Calculated properties

Ca2PbSnS4 (P2/m) / r2SCAN shifted to the HSE06 gap / calculated energy difference ΔE (absorption onset minus band gap): 0.51 eV / direct optical absorption onset E_onset at 10 μm⁻¹: 3.27 eV / optical absorption coefficient for vertical transitions at a wavelength of 589 nm: 0.24 per μm / maximum theoretical PV efficiency for a 0.5-micrometer-thick absorber (direct absorption only): 12.6 %
CaAcMo2O8 (I-4) / r2SCAN+U shifted to the HSE06 gap / calculated energy difference ΔE (absorption onset minus band gap): 0.20 eV / direct optical absorption onset E_onset at 10 μm⁻¹: 4.20 eV / optical absorption coefficient for vertical transitions at a wavelength of 589 nm: 0.96 per μm / maximum theoretical PV efficiency for a 0.5-micrometer-thick absorber (direct absorption only): 12.4 %
TlPuI4 (C2/m) / r2SCAN+rVV10 shifted to the HSE06 gap / calculated energy difference ΔE (absorption onset minus band gap): 0.25 eV / direct optical absorption onset E_onset at 10 μm⁻¹: 4.51 eV / optical absorption coefficient for vertical transitions at a wavelength of 589 nm: 0.00 per μm / maximum theoretical PV efficiency for a 0.5-micrometer-thick absorber (direct absorption only): 9.7 %
rhombohedral ZIS / r2SCAN+rVV10 shifted to the HSE06 gap / calculated energy difference ΔE (absorption onset minus band gap): 0.61 eV / direct optical absorption onset E_onset at 10 μm⁻¹: 2.64 eV / optical absorption coefficient for vertical transitions at a wavelength of 589 nm: 3.5 per μm / maximum theoretical PV efficiency for a 0.5-micrometer-thick absorber (direct absorption only): 24.6 %
CaGd4ON4 (I4/m) / r2SCAN shifted to the HSE06 gap / calculated energy difference ΔE (absorption onset minus band gap): 0.39 eV / direct optical absorption onset E_onset at 10 μm⁻¹: 1.66 eV / optical absorption coefficient for vertical transitions at a wavelength of 589 nm: 13 per μm / maximum theoretical PV efficiency for a 0.5-micrometer-thick absorber (direct absorption only): 17.8 %
Na3Bi2ScSe6 (C2/m) / r2SCAN shifted to the HSE06 gap + spin-orbit coupling / calculated energy difference ΔE (absorption onset minus band gap): 0.31 eV / direct optical absorption onset E_onset at 10 μm⁻¹: 2.05 eV / optical absorption coefficient for vertical transitions at a wavelength of 589 nm: 18 per μm / maximum theoretical PV efficiency for a 0.5-micrometer-thick absorber (direct absorption only): 19.6 %
AuScSe2 (R-3m) / r2SCAN+rVV10 shifted to the HSE06 gap / calculated energy difference ΔE (absorption onset minus band gap): 0.93 eV / direct optical absorption onset E_onset at 10 μm⁻¹: 2.81 eV / optical absorption coefficient for vertical transitions at a wavelength of 589 nm: 0.00 per μm / maximum theoretical PV efficiency for a 0.5-micrometer-thick absorber (direct absorption only): 7.4 %
TiTe5 (Cm) / r2SCAN+rVV10 shifted to the HSE06 gap / calculated energy difference ΔE (absorption onset minus band gap): 0.31 eV / direct optical absorption onset E_onset at 10 μm⁻¹: 0.81 eV / optical absorption coefficient for vertical transitions at a wavelength of 589 nm: 61 per μm / maximum theoretical PV efficiency for a 0.5-micrometer-thick absorber (direct absorption only): 9.1 %
Rb3CeV2O8 (P-3m1) / r2SCAN+U shifted to the HSE06 gap / calculated energy difference ΔE (absorption onset minus band gap): 2.97 eV / direct optical absorption onset E_onset at 10 μm⁻¹: 5.92 eV / optical absorption coefficient for vertical transitions at a wavelength of 589 nm: 0.00 per μm / maximum theoretical PV efficiency for a 0.5-micrometer-thick absorber (direct absorption only): 0.9 %
TlCuPSe3 (P2_1/c) / r2SCAN shifted to the HSE06 gap + spin-orbit coupling / calculated energy difference ΔE (absorption onset minus band gap): 0.32 eV / direct optical absorption onset E_onset at 10 μm⁻¹: 2.70 eV / optical absorption coefficient for vertical transitions at a wavelength of 589 nm: 0.00 per μm / maximum theoretical PV efficiency for a 0.5-micrometer-thick absorber (direct absorption only): 12.5 %
RbBeMnS3 (Cmcm) / r2SCAN shifted to the HSE06 gap / calculated energy difference ΔE (absorption onset minus band gap): 1.01 eV / direct optical absorption onset E_onset at 10 μm⁻¹: 2.33 eV / optical absorption coefficient for vertical transitions at a wavelength of 589 nm: 0.28 per μm / maximum theoretical PV efficiency for a 0.5-micrometer-thick absorber (direct absorption only): 14.1 %
NpO2Cl2 (Pnma) / r2SCAN shifted to the HSE06 gap / calculated energy difference ΔE (absorption onset minus band gap): 0.03 eV / direct optical absorption onset E_onset at 10 μm⁻¹: 3.14 eV / optical absorption coefficient for vertical transitions at a wavelength of 589 nm: 0.00 per μm / maximum theoretical PV efficiency for a 0.5-micrometer-thick absorber (direct absorption only): 5.5 %